Computed values

| crystal | space group | functional | result |
|---|---|---|---|
| Ag2Cr3TaS8 | P2221 | r2SCAN | occupied S 3p band centre relative to EF -3.50 eV |
| InPdTe | No. 216 | r2SCAN | occupied Te 5s band centre relative to EF -11.84 eV; electron occupation of the 5p subshell per tellurium atom 4.1; occupied Te 5p band centre relative to EF -3.79 eV |
| Ba₅La₃Te₈ | No. 166 | r2SCAN+rVV10 | occupied Te 5s band centre relative to EF -11.81 eV; electron occupation of the 5p subshell per tellurium atom 5.0; occupied Te 5p band centre relative to EF -3.53 eV |
| CeFe₂P₂ | No. 139 | r2SCAN | occupied P 3p band centre relative to EF -4.65 eV |
| PrS₆TbYb₂ | No. 11 | r2SCAN+rVV10 | occupied S 3p band centre relative to EF -2.00 eV |
| Ta2WSeS5 | Cm | r2SCAN+rVV10 | occupied S 3p band centre relative to EF -3.35 eV |
| Na3AgU2Se6 | C2/m | r2SCAN+rVV10 | occupied Se 4p band centre relative to EF -2.90 eV |
| As₅La₃Ti | No. 193 | r2SCAN | occupied As 4s band centre relative to EF -10.43 eV; electron occupation of the 4p subshell per arsenic atom 3.6; occupied As 4p band centre relative to EF -2.45 eV |
| La6CS5 | C2/m | r2SCAN | occupied S 3p band centre relative to EF -4.46 eV |
| MnSn₃Te₄ | No. 65 | r2SCAN+rVV10 | occupied Te 5s band centre relative to EF -11.85 eV; electron occupation of the 5p subshell per tellurium atom 4.5; occupied Te 5p band centre relative to EF -3.34 eV |
| BiC₂Hf₄Te | No. 187 | r2SCAN | occupied Bi 6p band centre relative to EF -3.56 eV; electron occupation of the 5s subshell per tellurium atom 1.6; occupied Te 5s band centre relative to EF -12.80 eV; electron occupation of the 5p subshell per tellurium atom 4.3; occupied Te 5p band centre relative to EF -4.46 eV |
| In₄Sb₃Se | No. 121 | r2SCAN+rVV10 | occupied Sb 5p band centre relative to EF -3.58 eV; electron occupation of the 4p subshell per selenium atom 4.4; occupied Se 4p band centre relative to EF -4.61 eV |
| CuLa₂Se₄ | No. 11 | r2SCAN+rVV10 | occupied Se 4p band centre relative to EF -3.32 eV |
| AgSb₂SnTe₄ | No. 10 | r2SCAN+rVV10 | occupied Te 5p band centre relative to EF -3.57 eV |
| Ag₂Nb₃S₆Te | No. 38 | r2SCAN | occupied Te 5p band centre relative to EF -2.67 eV; electron occupation of the 3p subshell per sulfur atom 4.4; occupied S 3p band centre relative to EF -3.79 eV |
| BaLaMnS4 | Cmcm | r2SCAN | occupied Mn 3d band centre relative to EF -3.67 eV; electron occupation of the 3p subshell per sulfur atom 4.9; occupied S 3p band centre relative to EF -2.79 eV |
| As₂PbZn₂ | No. 164 | r2SCAN | occupied As 4s band centre relative to EF -11.33 eV; electron occupation of the 4p subshell per arsenic atom 4.4; occupied As 4p band centre relative to EF -3.26 eV |
| ThIrBC | P4/nmm | r2SCAN | occupied B 2p band centre relative to EF -4.89 eV; electron occupation of the 2p subshell per carbon atom 3.2; occupied C 2p band centre relative to EF -2.46 eV |
| La₃S₃Se | No. 148 | r2SCAN+rVV10 | occupied S 3p band centre relative to EF -4.06 eV |
| BaZrZnAs3 | P21/m | r2SCAN+rVV10 | occupied As 4s band centre relative to EF -10.19 eV; electron occupation of the 4p subshell per arsenic atom 4.2; occupied As 4p band centre relative to EF -1.99 eV |
| AsPtTe₂Y₄ | No. 10 | r2SCAN+rVV10 | occupied As 4p band centre relative to EF -2.95 eV; electron occupation of the 5s subshell per tellurium atom 1.7; occupied Te 5s band centre relative to EF -12.14 eV; electron occupation of the 5p subshell per tellurium atom 4.6; occupied Te 5p band centre relative to EF -3.73 eV |
| CrTe₄Zr | No. 10 | r2SCAN+rVV10 | occupied Te 5p band centre relative to EF -2.41 eV |
| Ag₂GeP₂ | No. 122 | r2SCAN | occupied P 3p band centre relative to EF -3.90 eV |
| CuLaNiP₂ | No. 119 | r2SCAN | occupied Cu 3d band centre relative to EF -3.88 eV; electron occupation of the 3p subshell per phosphorus atom 3.8; occupied P 3p band centre relative to EF -4.03 eV |